First-principles data

Crystal, Symmetry, Theory, Remark, Result
LiZnGe₂N₄, I4̄, r²SCAN+rVV10, -, conventional cell volume (Z = 2) 178.1 Å³; volume per atom 11.13 Å³
sodium manganese trifluoride (NaMnF₃), Pnma, r²SCAN+U, -, conventional cell volume (20 atoms) 252.6 Å³
Ti-Hf compound TiHf₂, Cmmm, r²SCAN+SOC, -, conventional cell volume (Z = 4) 246.1 Å³
cesium thallium selenide (CsTl₃Se₂), C2/m, r²SCAN+rVV10, -, cell volume 834.2 Å³; number of atoms in the cell 24; volume per atom 34.76 Å³
lithium rhodium fluoride (LiRhF₆), R3̄, DFT (PBE), -, volume of the conventional unit cell (hexagonal axes) 327.6 Å³; number of atoms in the cell 24
potassium bismuth titanium oxide (KBiTi₂O₆), P4mm, PBE0, doubtful: it relaxed to a cell whose proportions differ from the given one's by over 8%, unit cell volume (10 atoms) 133.9 Å³
Y-Mg-Ru compound Y₂MgRu₃, R3̄m, r2SCAN meta-GGA, -, "unit cell volume (hexagonal axes, 54 atoms) 1008 Å³; volume per atom 18.67 Å³"
Ba-Pd-In-Ga compound BaPdInGa, R3m, DFT (PBEsol), -, "volume of the conventional unit cell (hexagonal axes, 12 atoms) 312.7 Å³"
Pd-Al compound Pd₃Al, P4/mbm, vdW-DF3-opt2, -, volume of the unit cell 117.2 Å³; number of formula units Z 2
Pd-Cu compound Pd₄Cu₅, I4/mmm, SG4, -, unit cell volume 232.7 Å³; number of atoms in the cell 18
barium tin hydride (BaSnH₃), C2/m, HSE06 hybrid DFT, -, unit cell volume (20 atoms) 393.8 Å³
tantalum titanium carbide (TaTiC), P3̄m1, MACE-MPA-0 (machine-learned potential), -, conventional cell volume (Z = 2) 80.55 Å³
MnAu5, Pmmn, r2SCAN meta-GGA, -, unit cell volume 206.8 Å³; number of atoms in the cell 12
lithium tantalum niobium oxide (Li₂TaNbO₆), P4/m, SevenNet-l3i5 (machine-learned potential), -, unit cell volume 117.5 Å³; number of atoms in the cell 10
Ta-W compound Ta₂W, P3̄m1, r2SCAN meta-GGA, -, cell volume 51.68 Å³; number of atoms in the cell 3
LaTiSi2, Pmn21, DFT (PBEsol), -, unit cell volume 153.5 Å³; number of formula units Z 2
A15 Nb₃Ir, -, SevenNet-l3i5 (machine-learned potential), -, cell volume 139.2 Å³; number of atoms in the cell 8; volume per atom 17.41 Å³
La₆SnSiC₂, Fm3̄m, HSE06 hybrid DFT, -, cell volume V (40 atoms) 1108 Å³; volume per atom 27.70 Å³
zirconium hafnium oxide (ZrHfO₄), R3̄m, DFT (PBE), -, cell volume (hexagonal axes) 198.4 Å³; number of formula units Z 3
iron germanide (Fe₂Ge₃), P4̄c2, MS2, -, volume of the unit cell 266.6 Å³; number of formula units Z 4
Mn-Ni-Sn compound MnNi₄Sn, C2/m, r2SCAN meta-GGA, -, volume of the unit cell (Z = 2) 149.5 Å³
Ag-Pd-Ni compound Ag₃PdNi, P2/m, SevenNet-0 (machine-learned potential), -, unit-cell volume 159.3 Å³; number of atoms in the cell 10
Sc₃Ni₄Ge₂Si₂, Immm, r2SCAN meta-GGA, -, unit-cell volume (Z = 2) 321.0 Å³
MgCr5S8, F-43m, MACE-MPA-0 (machine-learned potential), -, unit-cell volume (56 atoms) 1054 Å³